HfRh4Zn2In [P4/mmm]
functional: PBEsol with spin–orbit coupling
phonon energy at which the cumulative resistivity at 77 K reaches 50% of its total: 13 meV

monoclinic sodium copper chromium telluride NaCuCrTe3 [P21/m, #11]
functional: r2SCAN+rVV10
ρλ product along the least favorable axis: 350 ×10⁻¹⁶ Ω m²
current spin polarization: -3 %

rhombohedral NiGe(BO3)2 [R-3, #148], temp. 300 K
functional: r2SCAN+U
median mean free path Λ of thermal energy carriers: 58 nm
median velocity of the phonons responsible for heat conduction: 4.6 km s⁻¹
median τ of heat-carrying phonons: 12 ps

tetragonal lanthanum nickel rhodium germanide La2Ni4RhGe3 [P-4m2, #115]
functional: r2SCAN
reflectivity at 450 nm: 45 %
reflectivity at 550 nm: 48 %
reflectivity at 633 nm: 56 %
reflectivity at 650 nm: 57 %

monoclinic Y4N2S3 [C2/m, #12]
functional: an optimally tuned hybrid with spin-orbit coupling
calculated energy gap: 2.50 eV

ThFe2Ge2 [I4/mmm]
functional: r2SCAN
remark: With all its spins parallel, the crystal lies 11 meV per spin above this order in r2SCAN, which is far less than in the model. So its spins don't follow the model, and none of these values can be relied on
avg. spin mag. moment per Fe (own + induced): 2.46 μB

triclinic ordered Sb2Se2.25S0.75 [P-1, #2]
functional: HSE06
intrinsic Seebeck coefficient at 900 K with DOS scattering: -774 μV/K

monoclinic barium ruthenium oxide Ba3RuO6 [P21/c, #14]
functional: r2SCAN
main component Vzz of the EFG tensor at Ru: -11.1 ×10²¹ V/m²
Ru quadrupolar asymmetry parameter ηQ: 0.05
absolute value of eQV_zz/h at the ruthenium nucleus: 124 MHz
highest NQR transition frequency for Ru: 37.1 MHz

tetragonal Ti-Cr-Ag compound TiCrAg [P4/nmm, #129]
functional: r2SCAN
lightness in the CIE L*a*b* color space: 81
a*: 0.00
CIE 1976 b* coordinate: 3
chroma in the CIE L*a*b* colour space: 3

rhombohedral manganese oxide Mn2O3 [R-3, #148], -1% isotropic strain within the (0001) plane
functional: SevenNet-l3i5 (machine-learned potential)
remark: doubtful
wavenumber of the lowest-lying optical phonon at the Brillouin zone centre (negative if imaginary): 42.91 cm^-1

CsTlTiF6 [P312], on the lattice of CsTlZrF6
functional: PBEsol
wavenumber of the lowest-lying optical phonon at the Brillouin zone centre (negative if imaginary): 17.15 cm^-1
average high-frequency dielectric constant: 2.263
n_avg (long-wavelength limit, mean over directions): 1.504
birefringence (ne − no): -0.117

trigonal strontium bismuth titanium oxide Sr7Bi16TiO48 [P-31m, #162]
functional: PBEsol
bulk modulus: 84 GPa

triclinic PbGeSi [P-1, #2]
functional: PBEsol
electronic density of states near the Fermi level (within about 0.4 eV): 0.157 states/eV per atom
highest Γ-point phonon frequency of the simulation cell: 405.0 cm^-1

orthorhombic yttrium zinc oxide Y2Zn2O5 [Pca21, #29]
functional: r2SCAN
cell volume per atom: 13.2 Å3/atom

a-Ti-La-O (cation ratio Ti:La = 66:34)
functional: r2SCAN+rVV10
remark: a learned potential made the glass
specific mass: 4.90 g/cm3

tetragonal Th-Al compound Th2Al [I4/mcm, #140]
functional: r2SCAN
ε2 at 0.5 eV excluding the intraband (Drude) term: 119
ε2 at 0.75 eV excluding the intraband (Drude) term: 92
ε2 at 1 eV excluding the intraband (Drude) term: 79
ε2 at 1.25 eV excluding the intraband (Drude) term: 61
ε2 at 1.5 eV excluding the intraband (Drude) term: 42
ε2 at 2 eV excluding the intraband (Drude) term: 28

tetragonal Mg-Au-Ga compound Mg3Au12Ga [P4/mmm, #123]
functional: r2SCAN
unscreened Drude plasma energy: 6.89 eV
lowest bare plasma energy over all polarisations: 6.40 eV
negative of the ratio of the real to the imaginary part of the permittivity at 633 nm: 1.1
fraction of incident sunlight absorbed by an opaque specimen: 23 %
T_vis of a 10 nm film: 39 %
hyperbolic bandwidth: 0.00 eV

tetragonal Ta-Nb-Mo compound Ta2NbMo [P4/mmm, #123]
functional: r2SCAN
single-crystal elastic constant C11: 264 GPa
single-crystal elastic constant C12: 204 GPa
single-crystal elastic constant C13: 167 GPa
single-crystal elastic constant C33: 298 GPa
single-crystal elastic constant C44: 33.7 GPa
single-crystal elastic constant C66: 70.0 GPa

orthorhombic iron vanadium oxide FeV2O5 [Cmcm, #63]
functional: r2SCAN+U
K/μ: 2.43
speed of sound (longitudinal): 8.20 km s⁻¹
shear-wave speed cs: 4.23 km s⁻¹
vm: 4.73 km s⁻¹
TD: 630 K
minimum lattice thermal conductivity κ_min: 1.9 W/(m K)

tetragonal Rb2TeCl4Br2 [I4/mmm, #139], cell parameters taken from Cs2TeCl4Br2
functional: PBEsol
directionally averaged hole effective mass (harmonic mean): 1.361 m_0

tetragonal Ta-Nb-Mo compound TaNb2Mo3 [P4/mmm, #123]
functional: r2SCAN
unscreened Drude plasma energy: 7.89 eV
lowest bare plasma energy over all polarisations: 7.41 eV
energy of the lowest-lying plasmon: 10.94 eV
negative of the ratio of the real to the imaginary part of the permittivity at 633 nm: 0.18
fraction of incident sunlight absorbed by an opaque specimen: 33 %
T_vis of a 10 nm film: 23 %

P63/mmc Tb(10-10) on I4/mmm Ba2ZrO4(001)
functional: r2SCAN+rVV10
remark: this method failed a lab check: work of separation
ideal work of separation: 1.25 J/m^2

hexagonal zirconium nickel antimonide Zr6NiSb2 [P-62m, #189]
functional: r2SCAN
DOS at the Fermi level: 0.73 per eV per atom

Mg3V7Si5O20 [C2/m]
functional: r2SCAN+U
Young's modulus: 285 GPa